Calculated properties

NbRhPdCu [I-4m2]; DFT (r2SCAN); occupation n_3d per Cu atom: 9.7; DOS-weighted average of E − EF over occupied Cu 3d states: -2.95 eV
LiV3O6(TeO3)2 [P-1]; DFT (r2SCAN); occupation n_3d per V atom: 2.9; V 3d-band center vs. VBM (occupied states): -3.50 eV; occupation n_5s per Te atom: 1.4; Te 5s-band center vs. VBM (occupied states): -7.79 eV; occupation n_5p per Te atom: 1.8; Te 5p-band center vs. VBM (occupied states): -4.25 eV
ordered PtSe0.5S1.5 [C2/m]; r²SCAN+rVV10; occupation n_5d per Pt atom: 8.3; Pt 5d-band center vs. VBM (occupied states): -4.01 eV; occupation n_4p per Se atom: 4.3; Se 4p-band center vs. VBM (occupied states): -3.24 eV; occupation n_3p per S atom: 4.4; S 3p-band center vs. VBM (occupied states): -3.38 eV
EuPd2Ge [Pnma]; DFT (r2SCAN); occupation n_4s per Ge atom: 1.3; DOS-weighted average of E − EF over occupied Ge 4s states: -9.05 eV; occupation n_4p per Ge atom: 2.8; DOS-weighted average of E − EF over occupied Ge 4p states: -3.12 eV
Li2BaBr4 [I-42d]; r²SCAN+rVV10; occupation n_5p per Ba atom: 6.0; Ba 5p-band center vs. VBM (occupied states): -11.11 eV; occupation n_4p per Br atom: 5.8; Br 4p-band center vs. VBM (occupied states): -1.17 eV
Li5Cu(PO4)2 [Pm]; DFT (r2SCAN); occupation n_3d per Cu atom: 9.9; Cu 3d-band center vs. VBM (occupied states): -0.58 eV; occupation n_3p per P atom: 1.1; P 3p-band center vs. VBM (occupied states): -7.96 eV; occupation n_2p per O atom: 5.2; O 2p-band center vs. VBM (occupied states): -5.66 eV
NiGeSe [P2_1/c]; DFT (r2SCAN); occupation n_3d per Ni atom: 8.8; DOS-weighted average of E − EF over occupied Ni 3d states: -2.57 eV; occupation n_4s per Ge atom: 1.6; DOS-weighted average of E − EF over occupied Ge 4s states: -8.55 eV; occupation n_4p per Ge atom: 2.5; DOS-weighted average of E − EF over occupied Ge 4p states: -3.74 eV
Mg5Pd4Al4 [I4/m]; DFT (r2SCAN); occupation n_4d per Pd atom: 9.5; DOS-weighted average of E − EF over occupied Pd 4d states: -3.90 eV; occupation n_3p per Al atom: 2.5; DOS-weighted average of E − EF over occupied Al 3p states: -3.82 eV
Rb3CuO2 [P2_1/c]; DFT (r2SCAN); occupation n_4p per Rb atom: 5.9; Rb 4p-band center vs. VBM (occupied states): -11.59 eV; occupation n_3d per Cu atom: 9.5; Cu 3d-band center vs. VBM (occupied states): -1.72 eV; occupation n_2p per O atom: 5.3; O 2p-band center vs. VBM (occupied states): -2.11 eV
AcTiO2N [P2_1]; DFT (r2SCAN); occupation n_2p per O atom: 4.8; O 2p-band center vs. VBM (occupied states): -3.42 eV; occupation n_2p per N atom: 4.0; N 2p-band center vs. VBM (occupied states): -2.04 eV
BiMn(AsO4)2 [I-4m2]; r²SCAN+U; occupation n_4s per As atom: 0.5; DOS-weighted average of E − EF over occupied As 4s states: -8.95 eV; occupation n_4p per As atom: 1.2; DOS-weighted average of E − EF over occupied As 4p states: -5.17 eV; occupation n_2p per O atom: 5.0; DOS-weighted average of E − EF over occupied O 2p states: -3.01 eV
RbGeTe3 [P-1]; r²SCAN+rVV10; occupation n_4p per Rb atom: 6.0; Rb 4p-band center vs. VBM (occupied states): -11.15 eV; occupation n_4s per Ge atom: 1.4; Ge 4s-band center vs. VBM (occupied states): -9.08 eV; occupation n_4p per Ge atom: 2.5; occupation n_5s per Te atom: 1.8
Ca3Ni2Ge2 [Pbcm]; DFT (r2SCAN); occupation n_3d per Ni atom: 9.0; DOS-weighted average of E − EF over occupied Ni 3d states: -1.78 eV; occupation n_4s per Ge atom: 1.6; DOS-weighted average of E − EF over occupied Ge 4s states: -8.63 eV; occupation n_4p per Ge atom: 3.9; DOS-weighted average of E − EF over occupied Ge 4p states: -2.41 eV
C17H14O3S [P-1]; r²SCAN+rVV10; occupation n_2p per C atom: 2.9; C 2p-band center vs. VBM (occupied states): -4.81 eV; occupation n_1s per H atom: 0.7; H 1s-band center vs. VBM (occupied states): -5.72 eV; occupation n_2p per O atom: 4.7; O 2p-band center vs. VBM (occupied states): -4.39 eV
Ba2CdTe3 [Pnma]; r²SCAN+rVV10; occupation n_5p per Te atom: 5.3; Te 5p-band center vs. VBM (occupied states): -1.48 eV
CeZrV2O6 [R3]; r²SCAN+U; occupation n_3d per V atom: 3.3; V 3d-band center vs. VBM (occupied states): -2.21 eV; occupation n_2p per O atom: 4.9; O 2p-band center vs. VBM (occupied states): -4.99 eV